orthorhombic SmTe₃ (Cmcm, #63) by r2SCAN+rVV10 -> formation energy from the elements -1.1 eV per atom